DFT results

monoclinic Cu3MnO4 in No. 12
functional: r²SCAN+U
remark: the magnetic order is undecided
magnetic moment: 0.0 μB per atom